Task: estimate the r2SCAN+U, scaled to measurement result for MgF₂ (space group Fd3̄m).
Answer: Mn²⁺ emission energy (r2SCAN+U) 2.38 eV